At the hybrid DFT (HSE06) level, MgNi2F6 in P-31m (temperature: 300) shows a four-phonon scattering fraction for heat-carrying phonons at room temperature (BTE, HSE06) of 6.0 % and a phonon mean free path at 50% cumulative lattice thermal conductivity at room temperature (BTE, HSE06) of 18.2 nm.